Calculated properties

## Er3Cu4Si4 (Immm), (121) surface plane
r2SCAN meta-GGA results
adsorption energy of whole CH4 in r2SCAN: -0.29 eV